Simulation summary

[PBEsol+DMFT] Mg2Nb2Sc (I4/mmm), in the Mg2Hf2Sc lattice: electronic specific heat coefficient Cel/T = 11.645 mJ/(mol K²)
[PBEsol+DMFT] B6MoZr2 (P6/mmm): electronic specific heat coefficient Cel/T = 12.195 mJ/(mol K²)
[PBEsol+DMFT] CrMn5Ti6 (Cmmm): electronic specific heat coefficient Cel/T = 86.51 mJ/(mol K²)
[PBEsol+DMFT] NiPd3Se8 (C2/m), 2D sheet, N = 2 layers (remark: doubtful: the k-mesh, or the interpolation on it, may be too coarse): electronic specific heat coefficient Cel/T = 15.41 mJ/(mol K²)
[DFT (r2SCAN)] Pd3Sr3Zn (C2/m): energy above hull (E_hull) = 15 meV/atom, cohesive energy of the solid = 3.33 eV per atom, Fermi-level density of states = 0.35 per eV per atom, band-structure Sommerfeld coefficient γ_band = 5.81 mJ/(mol K²), crystallographic density Dx = 6.07 g cm⁻³
[r2SCAN+rVV10] In6IrCl10 (P-1): energy above hull (E_hull) = 43 meV/atom, cohesive energy of the solid = 3.31 eV per atom, Fermi-level density of states = 0.14 per eV per atom, band-structure Sommerfeld coefficient γ_band = 5.8 mJ/(mol K²), crystallographic density Dx = 4.37 g cm⁻³, formation energy with SOC = -1.156 eV per atom
[r2SCAN+rVV10] InTe3W3 (P63/m): energy above hull (E_hull) = 106 meV/atom, cohesive energy of the solid = 5.13 eV per atom, Fermi-level density of states = 0.06 per eV per atom, band-structure Sommerfeld coefficient γ_band = 1.05 mJ/(mol K²), crystallographic density Dx = 9.70 g cm⁻³, formation energy with SOC = -0.056 eV per atom
[r2SCAN+U] O11PuTa4 (P6322): energy above hull (E_hull) = 9 meV/atom, Fermi-level density of states = 0.27 per eV per atom, band-structure Sommerfeld coefficient γ_band = 10.4 mJ/(mol K²), crystallographic density Dx = 9.08 g cm⁻³, D(EF) with spin-orbit interaction = 0.29 per eV per atom
[DFT (r2SCAN)] Co2GaMo (Fm-3m): energy above hull (E_hull) = 49 meV/atom, cohesive energy of the solid = 4.56 eV per atom, Fermi-level density of states = 0.67 per eV per atom, band-structure Sommerfeld coefficient γ_band = 6.28 mJ/(mol K²), crystallographic density Dx = 9.37 g cm⁻³
[DFT (r2SCAN)] Ti2TaP (Cmcm): energy above hull (E_hull) = 26 meV/atom, cohesive energy of the solid = 6.03 eV per atom, Fermi-level density of states = 0.64 per eV per atom, band-structure Sommerfeld coefficient γ_band = 6.00 mJ/(mol K²), crystallographic density Dx = 8.27 g cm⁻³, formation energy with SOC = -0.849 eV per atom
[r2SCAN+rVV10] InNiScTe3 (Cmcm): energy above hull (E_hull) = 114 meV/atom, cohesive energy of the solid = 3.88 eV per atom, Fermi-level density of states = 0.45 per eV per atom, band-structure Sommerfeld coefficient γ_band = 6.42 mJ/(mol K²), crystallographic density Dx = 6.45 g cm⁻³, formation energy with SOC = -0.662 eV per atom
[DFT (r2SCAN)] Al3CaNi (Pnma): energy above hull (E_hull) = 16 meV/atom, cohesive energy of the solid = 3.98 eV per atom, Fermi-level density of states = 0.31 per eV per atom, band-structure Sommerfeld coefficient γ_band = 3.70 mJ/(mol K²), crystallographic density Dx = 3.35 g cm⁻³
[DFT (r2SCAN)] Hf2P4Pd4Ti (Pm): energy above hull (E_hull) = 19 meV/atom, cohesive energy of the solid = 5.28 eV per atom, Fermi-level density of states = 0.10 per eV per atom, band-structure Sommerfeld coefficient γ_band = 2.6 mJ/(mol K²), crystallographic density Dx = 8.95 g cm⁻³, formation energy with SOC = -0.967 eV per atom
[DFT (r2SCAN)] CaCuAlSi2 (I-4m2): energy above hull (E_hull) = 33 meV/atom, cohesive energy of the solid = 4.15 eV per atom, Fermi-level density of states = 0.24 per eV per atom, band-structure Sommerfeld coefficient γ_band = 2.85 mJ/(mol K²), crystallographic density Dx = 3.58 g cm⁻³
[DFT (r2SCAN)] BiPdIrO6 (P42nm): energy above hull (E_hull) = 94 meV/atom, cohesive energy of the solid = 4.18 eV per atom, Fermi-level density of states = 0.26 per eV per atom, band-structure Sommerfeld coefficient γ_band = 5.49 mJ/(mol K²), crystallographic density Dx = 9.17 g cm⁻³, formation energy with SOC = -0.739 eV per atom
[DFT-PBEsol] SZr2 (P-3m1): lowest zone-centre optic mode frequency (negative when imaginary) = 127.1 cm-1, directionally averaged linear coefficient of thermal expansion (CTE) at 300 K = 6.678 ×10⁻⁶ K⁻¹, basal-plane linear expansion coefficient α⊥ at 300 K = 4.338 ×10⁻⁶ K⁻¹, CTE ∥ c at 300 K = 11.36 ×10⁻⁶ K⁻¹, mode-averaged Grüneisen parameter at T = 300 K = 1.314, Cp at 300 K = 69.21 J/(mol K)